## 64.5HfO2–9.3Sc2O3–16.4ZrO2–9.8SiO2 glass (mol%)
r2SCAN+rVV10 results
remark: a learned potential made the glass; this method failed its lab check; its conductivities tend to be low
Allen–Feldman thermal conductivity κ_AF at T = 600 K: 0.977 W m-1 K-1

## Pb7Br2F12 [P-6]
r²SCAN results
remark: has imaginary modes
high-frequency dielectric constant: 3.86
index of refraction (n): 1.97
n_max − n_min: 0.057
reflectance in the transparent region below the gap: 0.106
electronic polarizability: 43.4 Å³ per formula unit
highest polar LO phonon frequency: 349 1/cm